Simulation summary

formula; symmetry; functional; remark; result; experiment
Ga2IrRhNi2Ti2; P-4m2, #115; r²SCAN; -; "energy above the hull (EAH) 39 meV per atom; cohesive energy Ec 5.31 eV atom⁻¹; crystallographic density Dx 9.97 g/cm³; formation enthalpy with spin-orbit coupling -0.696 eV atom⁻¹"; -
CsSmGeSe4; P212121; r2SCAN+rVV10; 4f levels left out; "energy above the hull (EAH) 0.0 meV per atom; crystallographic density Dx 5.15 g/cm³"; density = 5.134 g/cm³ (orthorhombic, calculated from X-ray cell)